First-principles data

crystal  space group  method  result
NbW3  No. 225  DFT-r2SCAN  unit-cell volume 261.0 Å³; number of formula units Z 4
La3Cu4Ge2  C2/m  DFT-r2SCAN  unit-cell volume 390.2 Å³; number of formula units Z 2
V2Ir3Al  No. 123  DFT-PBEsol  unit-cell volume (6 atoms) 80.73 Å³
CuAg2C3N3SeS2  No. 8  DFT-PBEsol  unit-cell volume 496.9 Å³; number of formula units Z 2
cubic boron nitride  -  MACE-MPA-0 (machine-learned potential)  unit-cell volume 48.04 Å³; number of formula units Z 4; volume per atom 6.005 Å³
NiRhF6  No. 148  PET-OMat-S (machine-learned potential)  unit-cell volume (hexagonal axes) 303.2 Å³; number of formula units Z 3
Ta2CuPdAl2  C2/m  HSE03  unit-cell volume 179.9 Å³; number of atoms in the cell 12
Ba2PbZrO6  No. 125  DFT-r2SCAN  unit-cell volume (40 atoms) 610.8 Å³; volume per atom 15.27 Å³
BaMnAs2  P21/m  DFT-r2SCAN  unit-cell volume (Z = 2) 206.4 Å³
Ga3AlN2As2  No. 8  DFT-PBEsol  unit-cell volume 261.3 Å³; number of atoms in the cell 16
PbMgO3  No. 148  DFT-HSE06  unit-cell volume (hexagonal axes) 362.4 Å³; number of atoms in the cell 30
CoNi3  No. 166  DFT-r2SCAN  unit-cell volume (hexagonal axes) 127.3 Å³; number of atoms in the cell 12; volume per atom 10.61 Å³
LiMn2Si  No. 225  DFT-r2SCAN  unit-cell volume (Z = 4) 203.8 Å³; volume per atom 12.74 Å³
La4PrN5  No. 71  DFT-r2SCAN  unit-cell volume (20 atoms) 369.4 Å³
PdPtGe2S4Se2  No. 8  optB88-vdW  unit-cell volume 462.3 Å³; number of atoms in the cell 20
ScWO3F3  No. 146  DFT-r2SCAN  unit-cell volume (hexagonal axes) 359.8 Å³; number of formula units Z 3
Rb4CuCd3F12  No. 139  DFT-r2SCAN  unit-cell volume 653.2 Å³; number of atoms in the cell 40; volume per atom 16.33 Å³
KLiTa2O6  No. 146  DFT-PBEsol  unit-cell volume (hexagonal axes) 366.3 Å³; number of formula units Z 3
inverse Heusler Fe2CoAl  -  DFT-r2SCAN  unit-cell volume (16 atoms) 186.6 Å³
LaY4Se5  No. 166  DFT-r2SCAN  unit-cell volume (hexagonal axes) 742.7 Å³; number of formula units Z 3
Ce2SeS2  No. 71  r²SCAN+rVV10  unit-cell volume (10 atoms) 317.3 Å³
VRh3Ge4  No. 6  DFT-r2SCAN  unit-cell volume 122.0 Å³; number of formula units Z 1
CaAgTeF  No. 129  PET-MAD-S 1.6 (machine-learned potential)  unit-cell volume 167.7 Å³; number of atoms in the cell 8
Be2PN3  No. 36  rMS-RPBEl  unit-cell volume (Z = 4) 191.4 Å³; volume per atom 7.976 Å³
HfZr2NiAg2Al3  No. 38  DFT-r2SCAN  unit-cell volume (18 atoms) 316.8 Å³; volume per atom 17.60 Å³
HfCd  No. 123  DFT-r2SCAN  unit-cell volume 170.8 Å³; number of formula units Z 4
Nb2Pt3Se8  No. 55  DFT-HSE06  unit-cell volume (26 atoms) 607.6 Å³
AgNpCl6  R-3  r²SCAN+rVV10  unit-cell volume (hexagonal axes) 630.0 Å³; number of atoms in the cell 24
Cd2OTe  No. 122  DFT-r2SCAN  unit-cell volume 380.6 Å³; number of atoms in the cell 16
CsSbCl4  No. 13  vdW-DF3-opt2  unit-cell volume (Z = 2) 397.4 Å³
HgMg4Se2Te3  No. 160  DFT-HSE06  unit-cell volume (hexagonal axes, 30 atoms) 933.2 Å³; volume per atom 31.11 Å³
YNbO4 (yttrium orthoniobate)  No. 4  SevenNet-0 (machine-learned potential)  unit-cell volume (12 atoms) 150.0 Å³; volume per atom 12.50 Å³